Calculated properties

According to N12, CuZr2Ge (space group P4/mmm) has a conventional cell volume (Z = 1) of 69.68 Å³ and a volume per atom of 17.42 Å³.